Computed values

RbKZn2Sb2 (P-3m1) by r2SCAN+rVV10 => vibrational entropy (50 K) 48.6 J/(mol K), vibrational entropy (100 K) 117.0 J/(mol K), vibrational entropy (200 K) 208.2 J/(mol K), vibrational entropy (298 K) 265.8 J/(mol K), vibrational entropy (600 K) 368.4 J/(mol K), vibrational entropy (1000 K) 444.6 J/(mol K)
Ti$_{2}$Sn (No. 194) by r²SCAN => vibrational entropy (50 K) 6.9 J/(mol K), vibrational entropy (100 K) 27.0 J/(mol K), vibrational entropy (200 K) 65.1 J/(mol K), vibrational entropy (298 K) 91.8 J/(mol K), vibrational entropy (600 K) 142.2 J/(mol K), vibrational entropy (1000 K) 180.0 J/(mol K)
MgCdTeSe (No. 9) by r2SCAN+rVV10 => vibrational entropy (50 K) 30.0 J/(mol K), vibrational entropy (100 K) 68.0 J/(mol K), vibrational entropy (200 K) 123.6 J/(mol K), vibrational entropy (298 K) 160.4 J/(mol K), vibrational entropy (600 K) 228.4 J/(mol K), vibrational entropy (1000 K) 278.8 J/(mol K)
SrHPO$_{3}$·H$_{2}$O (No. 14) by r2SCAN+rVV10 => vibrational entropy (50 K) 13.5 J/(mol K), vibrational entropy (100 K) 44.1 J/(mol K), vibrational entropy (200 K) 99.9 J/(mol K), vibrational entropy (298 K) 144.9 J/(mol K), vibrational entropy (600 K) 247.5 J/(mol K), vibrational entropy (1000 K) 339.3 J/(mol K)